{"formula": "BiLaNd2O4TeTh", "sg": "P4mm, #99", "xc": "HSE06", "remark": "4f levels left out", "computed band gap [eV]": 0.4}
{"formula": "Ge3PS4Sc8", "sg": "R-3m, #166", "xc": "r2SCAN", "mean interband ε2 from 800 to 2500 nm": 11}
{"formula": "BiPdSe", "sg": "P3m1, #156", "xc": "r2SCAN", "colour CIELAB (L*)": 86, "colour CIELAB (a*)": -4, "colour CIELAB (b*)": 4, "colour CIELAB (C*)": 5}
{"formula": "Al7FO16Sr6", "sg": "I-42d, #122", "case": "O antisite on the F site, in the growth that favours it most", "xc": "r²SCAN with HSE06 band edges", "remark": "further charges may be stable", "formation energy with Fermi level at valence band top (charge 0) [eV]": 1.19, "formation energy with Fermi level at valence band top (charge -1) [eV]": 4.33}
{"formula": "CdTe(111)B on cubic HfO2(111)", "xc": "r²SCAN+rVV10", "work of separation [J/m²]": 0.45, "shortest distance across [Å]": 2.15, "interface dipole [eV]": -0.15}
{"formula": "SiS2 (silicon disulfide)", "sg": "Pna21, #33", "xc": "r2SCAN", "mean Bader charge (Si) [e]": 2.67, "mean Bader charge (S) [e]": -1.34}
{"formula": "Ca2AgWO6", "sg": "P1", "xc": "r2SCAN", "hole mass (at 5° from a) [m_e]": 5.8, "hole mass (at 4° from b) [m_e]": 13, "hole mass (at 3° from the normal to the ab plane) [m_e]": 39}
{"formula": "CdHgSeTe4Zn3", "sg": "Pm, #6", "case": "-1.5% uniaxial strain along [010]", "xc": "HSEsol", "computed band gap [eV]": 0.6}
{"formula": "In2PbS5", "sg": "P1, #1", "case": "on the lattice of In2SnS5", "xc": "PBEsol", "hole mass (harmonic mean over directions) [m_e]": 0.456}
{"formula": "Mn2Co3Si", "sg": "Cmmm", "case": "-1.5% biaxial strain in the (001) plane", "xc": "PBEsol+DMFT", "largest lasting moment of a d shell in the paramagnet [μB]": 3.370, "largest instantaneous moment of a d shell [μB]": 3.565}
{"formula": "CdPt2Rb2", "sg": "R-3m, #166", "xc": "r²SCAN+rVV10", "states at the Fermi level [per eV per atom]": 0.53}
{"formula": "InMnSn", "sg": "P4/mbm, #127", "xc": "r2SCAN", "density of states within about 0.4 eV of the Fermi level [states/eV per atom]": 0.572, "spin polarisation near the Fermi level [%]": -32.04, "largest spin moment on one atom [μB]": 3.026}
{"formula": "MnZnAl2", "sg": "I4/mmm", "xc": "r2SCAN", "states at the Fermi level per eV per atom of its element (Mn 3d)": 0.48, "states at the Fermi level per eV per atom of its element (Zn 3d)": 0.009, "states at the Fermi level per eV per atom of its element (Al 3p)": 0.12}
{"formula": "Cu2HfSeTe2", "sg": "C2/m, #12", "case": "H interstitial defect", "xc": "r²SCAN with HSE06 band edges", "transition level above valence band (+1/0) [eV]": 0.19, "transition level below conduction band (+1/0) [eV]": 0.70, "transition level above valence band (0/-1) [eV]": 0.38, "transition level below conduction band (0/-1) [eV]": 0.51}
{"formula": "IrMg3Zn8", "sg": "P3m1, #156", "case": "Mn at the Mg position (next to 4 Mg and 12 Zn), 1 in 9", "xc": "PBEsol", "density of states within about 0.4 eV of the Fermi level [states/eV per atom]": 0.260, "spin polarisation near the Fermi level [%]": -21.83, "net spin moment of the cell [μB]": 2.09, "largest spin moment on one atom [μB]": 3.244}
{"formula": "Al2AsIn3Sb4(100)", "sg": "C2, #5", "case": "9.9 Å film", "xc": "r2SCAN", "computed band gap [eV]": 1.0}
{"formula": "As4GeSnZn2", "sg": "I-4, #82", "xc": "HSE06", "computed least direct gap [eV]": 0.88, "computed band gap with spin-orbit coupling [eV]": 0.76, "computed least direct gap with spin-orbit coupling [eV]": 0.76}
{"formula": "Fe2Ge2Yb", "sg": "I4/mmm, #139", "case": "spins ferromagnetic", "xc": "BLYP", "remark": "4f moments left out", "net magnetic moment [μB per atom]": 0.7}
{"formula": "Ag3NaO2", "sg": "Ibam, #72", "case": "at 300 K", "xc": "r2SCAN", "frequency below which heat is carried in 100 nm grains (50%) [cm-1]": 51, "frequency below which heat is carried in 100 nm grains (90%) [cm-1]": 210}
{"formula": "CsI6PuV", "sg": "P312, #149", "xc": "r²SCAN+U+rVV10", "magnetisation [T]": 0.22}
{"formula": "sapphire (alumina)", "case": "complex of N at the O position and a Cu interstitial defect", "xc": "HSE06", "remark": "N_O–Cu_i(+5) may not be converged", "net spin moment (charge +5) [μB]": 1}
{"formula": "CeClH2O2", "sg": "P21/m, #11", "xc": "r²SCAN+U", "formation energy [eV per atom]": -2.3}
{"formula": "sphalerite (zinc sulfide)", "case": "Sb at the S position", "xc": "DD-RSH-CAM", "transition level above valence band (+2/+1) [eV]": 0.56, "transition level below conduction band (+2/+1) [eV]": 3.52, "transition level above valence band (+1/0) [eV]": 1.22, "transition level below conduction band (+1/0) [eV]": 2.87}
{"formula": "Sr6YGa(BO3)6", "sg": "R-3", "xc": "r2SCAN", "electron Frohlich coupling": 2.78, "electron polaron binding [meV]": 162, "electron polaron mass [m_e]": 0.95, "hole Frohlich coupling": 14.6, "mean longitudinal polar phonon [meV]": 56}
{"formula": "PdSc2Sn", "sg": "P21/m, #11", "xc": "r2SCAN", "interband ε2 (0.5 eV)": 36, "interband ε2 (0.75 eV)": 44, "interband ε2 (1 eV)": 51, "interband ε2 (1.25 eV)": 30, "interband ε2 (1.5 eV)": 24, "interband ε2 (2 eV)": 17}
{"formula": "Rh5Ti", "sg": "Cmmm, #65", "xc": "HISS", "density of states within about 0.2 eV of the Fermi level [states/eV per atom]": 0.572}
{"formula": "GeSiSn", "sg": "P3m1, #156", "case": "+1% biaxial strain in the (0001) plane", "xc": "HSE06", "lowest optical phonon at the zone centre (negative if imaginary) [cm⁻¹]": 49.23}
{"formula": "Al2Ba3Ge2", "sg": "Immm, #71", "case": "neutral Ba vacancy defect, site 4j at 0.5 0 0.18, Ba-rich", "xc": "r2SCAN", "unrelaxed formation energy [eV]": 2.42}
{"formula": "Ta0.5Ti0.5B2", "sg": "P6/mmm, #191", "case": "random alloy", "xc": "r2SCAN", "formation energy [eV per atom]": -0.9}
{"formula": "ordered Bi2Te2.5Se0.5", "sg": "C2/m, #12", "xc": "r²SCAN+rVV10, with independent particles", "film's extinction coefficient k at 193 nm": 1.09, "film's refractive index n at 193 nm": 1.17}
{"formula": "HfO8SiTiZr", "sg": "I-4, #82", "xc": "PBEsol", "mean electronic relative permittivity": 5.268, "long-wavelength refractive index (mean over directions)": 2.295, "birefringence (extraordinary less ordinary index)": -0.120}
{"formula": "BaLa2ZnS5", "sg": "I4/mcm", "case": "Ce substituting for La, 1 in 8", "xc": "HSE06", "computed gap between filled and empty levels [eV]": 2.098, "net spin moment of the cell [μB]": 1, "largest spin moment on one atom [μB]": 0.970}